DFT results

Q: What does GGA-PBE give for K2TiO3 (potassium metatitanate) in Cmc2_1?
A: The magnetic moment is 0.00 μB/formula unit.

Task: estimate the r²SCAN+rVV10 result for Rb2Ac2SeS3 in R3m.
Answer: magnetic moment 0.00 μB/formula unit

Task: estimate the r²SCAN+U result for cadmium nickel aluminum oxide (CdNiAlO4) in C2/c.
Answer: magnetic moment 0.00 μB/formula unit

Q: What does r2SCAN meta-GGA give for intermetallic Ti6Mn5Au in Immm?
A: The magnetic moment is 6.23 μB/formula unit.

Task: estimate the r2SCAN meta-GGA result for CaCrC in P63/mmc (remark: the magnetic order is undecided).
Answer: magnetic moment 0.00 μB/formula unit

Q: What does GGA-PBE give for intermetallic CoPdNi2 in Pmm2 (remark: another spin order may be lower)?
A: The magnetic moment is 3.48 μB/formula unit.

Q: What does HSE06+D3 give for zinc aluminum tin arsenide (ZnAl2SnAs4) in I-4?
A: The magnetic moment is 0.00 μB/formula unit.

Q: What does revPBE give for L10 NiFe?
A: The magnetic moment is 3.37 μB/formula unit.